{"compound": "monoclinic Mn₂Er₂C₃", "space_group": "C2/m", "method": "r2SCAN meta-GGA", "mean atomic volume [Å^3/atom]": 13.0}
{"compound": "orthorhombic Al₃Zn₄Sc₂", "space_group": "Cmce", "method": "r2SCAN meta-GGA", "electric field gradient (EFG) Vzz at scandium nuclei [×10²¹ V/m²]": 2.37, "quadrupole asymmetry parameter for scandium": 0.00, "magnitude of the Sc quadrupole coupling constant [MHz]": 12.6, "highest Sc NQR frequency [MHz]": 2.70}
{"compound": "tetragonal NiCoTa", "space_group": "I4mm", "method": "EAM (force field)", "remark": "doubtful: it relaxed to a cell whose proportions differ from the given one's by over 8%", "elastic modulus C11 [GPa]": 133.3, "elastic modulus C12 [GPa]": 167.3, "elastic modulus C13 [GPa]": 131.7, "elastic modulus C33 [GPa]": 176.9, "elastic modulus C44 [GPa]": 75.52}
{"compound": "tetragonal InPt₆Mo", "space_group": "P4/mmm", "method": "r2SCAN meta-GGA", "ε1 at 633 nm": 6.5, "ε2 at 633 nm": 41}
{"compound": "wurtzite AlN", "space_group": "P63mc", "system": "Ge on Al's site next to interstitial N", "method": "r2SCAN meta-GGA", "remark": "the host may rearrange around Ge_Al–N_i(-4); Ge_Al–N_i(-4) may not be converged", "binding energy Eb (energy released on pairing) for (Ge_{Al}-Nᵢ)⁴⁻ from Ge_{Al}⁻ + Nᵢ³⁻ [eV]": 0.55}
{"compound": "tetragonal CALYO", "space_group": "I4mm", "method": "r2SCAN meta-GGA", "piezoelectric stress coefficient e33 maximized over crystal orientation [C m⁻²]": 1.12, "maximum longitudinal piezoelectric strain constant [pC/N]": 5.0, "maximum shear piezoelectric coefficient d [pC/N]": 5.9, "magnitude of the hydrostatic piezoelectric coefficient dh [pC/N]": 0.7, "highest longitudinal piezoelectric coefficient g [mV m/N]": 34.3, "maximum piezoelectric coupling k² for the thickness mode [%]": 2.6}
{"compound": "LaInO₃(001) (Pnma) deposited on LaYO₃(100) (Pnma)", "method": "r2SCAN+rVV10 with HSE06 band edges", "VBO (film − the substrate) [eV]": 0.07, "CBO (film − the substrate) [eV]": -1.93}
{"compound": "tetragonal AlAgLa₄", "space_group": "P4/mmm", "method": "r2SCAN meta-GGA", "second-order elastic constant C11 [GPa]": 62.8, "second-order elastic constant C12 [GPa]": 24.8, "second-order elastic constant C13 [GPa]": 27.9, "second-order elastic constant C33 [GPa]": 41.5, "second-order elastic constant C44 [GPa]": 30.1, "second-order elastic constant C66 [GPa]": 23.2}
{"compound": "HgMo3Se6", "space_group": "C2/m", "method": "r2SCAN+rVV10", "shear modulus μ [GPa]": 23, "Young's modulus (Y) [GPa]": 58}
{"compound": "hexagonal NiMn₃Mo₂", "space_group": "P6₃/mmc", "method": "r2SCAN meta-GGA", "second-order elastic constant C11 [GPa]": 274, "second-order elastic constant C12 [GPa]": 65.4, "second-order elastic constant C13 [GPa]": 103, "second-order elastic constant C33 [GPa]": 365, "second-order elastic constant C44 [GPa]": 97.9}
{"compound": "Hg4SSe2Te", "space_group": "P4mm", "method": "DFT (PBEsol)", "elastic modulus C33 [GPa]": 78.88, "elastic modulus C44 [GPa]": 16.49, "ν (Hill average)": 0.359, "polycrystalline longitudinal sound velocity [km s⁻¹]": 3.015, "polycrystalline shear wave velocity [km s⁻¹]": 1.415, "Debye temperature (elastic) [K]": 165.4}
{"compound": "tetragonal NbTa₉O₂₅", "space_group": "I-4", "method": "r2SCAN meta-GGA", "hull distance [meV atom⁻¹]": 0.0, "cohesive energy [eV atom⁻¹]": 7.33, "density [g/cm³]": 7.35, "energy of formation including the spin-orbit interaction [eV atom⁻¹]": -3.068}
{"compound": "monoclinic AuTlS", "space_group": "C2/m", "system": "(110) facet", "method": "r2SCAN meta-GGA", "remark": "perhaps lowered by a distortion", "surface energy [J m⁻²]": 0.17}
{"compound": "cubic Cs₂Mg₂S₃O₁₂", "space_group": "P2₁3", "method": "HSE06 hybrid DFT", "εs": 6.6}
{"compound": "MgTiAg2", "space_group": "Fm-3m", "method": "r2SCAN meta-GGA", "total magnetic moment per atom [μB per atom]": 0.00}
{"compound": "NiAs-type nickel(II) telluride", "space_group": "P6₃/mmc", "method": "r2SCAN meta-GGA", "DOS within ~0.4 eV of EF [states/eV per atom]": 0.623, "highest Γ-point phonon frequency of the simulation cell [cm^-1]": 193.2}
{"compound": "monoclinic YTmTl₂Se₄", "space_group": "P2/m", "method": "r2SCAN+rVV10", "hole effective mass perpendicular to the ab plane [m₀]": 0.16, "m*h,a [m₀]": 0.46, "effective hole mass parallel to b [m₀]": 0.46}
{"compound": "orthorhombic Al₅Ni₂Ba", "space_group": "Immm", "method": "r2SCAN meta-GGA", "second-order elastic constant C44 [GPa]": 48.6, "second-order elastic constant C55 [GPa]": 56.9, "second-order elastic constant C66 [GPa]": 79.5}
{"compound": "tetragonal In₃Sc₂Y", "space_group": "P4/mmm", "method": "r2SCAN meta-GGA", "mean atomic volume [Å^3/atom]": 23.7}
{"compound": "rhombohedral Zr₃O₂", "space_group": "R-3c", "system": "(10-11) facet, 13.8 Å film", "method": "MS-PBEl", "DOS within ~0.2 eV of EF [states/eV per atom]": 0.453}
{"compound": "rhombohedral Ni₂Sb₂Te₅", "space_group": "R-3m", "method": "r2SCAN+rVV10", "theoretical Eg [eV]": 0.00}
{"compound": "tetragonal Ru₂Mn₂Ti₂ZrHf", "space_group": "P-4m2", "method": "SevenNet-l3i5 (machine-learned potential)", "elastic modulus C44 [GPa]": 14.65, "ν (Hill average)": 0.433, "polycrystalline longitudinal sound velocity [km s⁻¹]": 4.962, "polycrystalline shear wave velocity [km s⁻¹]": 1.704, "Debye temperature (elastic) [K]": 231.3}
{"compound": "triclinic C₃₀H₂₈O₄S₄", "space_group": "P-1", "method": "r2SCAN+rVV10", "S 3p orbital occupancy per atom": 3.9, "occupied S 3p band center relative to the valence band maximum [eV]": -3.03}
{"compound": "orthorhombic Ga₂Ca₅Sb₆", "space_group": "Pbam", "method": "r2SCAN+rVV10", "r2SCAN full-QHA average linear CTE at 300 K [ppm/K]": 15.2, "fraction of the positive contribution to thermal expansion canceled by modes with negative Grüneisen parameters at 300 K (r2SCAN) [%]": 0.00}
{"compound": "kesterite Ag2ZnGeS4", "space_group": "I-4", "system": "Sb on Ge's site", "method": "r2SCAN with HSE06 band edges", "ZPL position for hole capture by a center of charge 0 [eV]": 1.24, "reorganisation energy λ for hole capture by a centre of charge 0 [eV]": 0.43, "mean phonon energy ħω for hole capture at q = 0 [meV]": 31, "lower limit of the Huang-Rhys parameter for hole capture at q = 0": 13.7, "classical activation energy for non-radiative capture of a hole by the defect with charge 0 [eV]": 0.38, "peak photon energy emitted if hole capture by the 0 charge state is radiative [eV]": 0.81}
{"compound": "trigonal Be₂MgN₂", "space_group": "P-3m1", "system": "partner: Mg(0001)", "method": "r2SCAN+rVV10", "work of adhesion to Mg(0001) (r2SCAN+rVV10) [J m⁻²]": 0.46}
{"compound": "tetragonal RhRuHfGe", "space_group": "I-4m2", "method": "r2SCAN meta-GGA", "g(EF) [per eV per atom]": 0.25}
{"compound": "CrRu2", "space_group": "C2/m", "system": "-1.2% biaxial strain in the (001) plane", "method": "rev-vdW-DF2", "DOS within ~0.2 eV of EF [states/eV per atom]": 1.039}
{"compound": "monoclinic V₂CoAg₂Te₆", "space_group": "C2/m", "method": "r2SCAN+rVV10", "heat of formation [eV atom⁻¹]": -0.22}
{"compound": "hexagonal Zn₃MgSc₅", "space_group": "P6₃/mcm", "method": "r2SCAN meta-GGA", "g(EF) [per eV per atom]": 0.95}
{"compound": "trigonal WTaAgO₆", "space_group": "P-31c", "method": "r2SCAN meta-GGA", "B/G ratio": 3.00, "compressional wave velocity [km s⁻¹]": 3.89, "transverse acoustic velocity [km s⁻¹]": 1.87, "Debye-averaged speed of sound [km s⁻¹]": 2.10, "Debye temperature TD [K]": 265, "κph,min [W/m·K]": 0.76}
{"compound": "orthorhombic AlGaN₂", "space_group": "Cmmm", "method": "HSE06 hybrid DFT", "theoretical Eg [eV]": 4.20}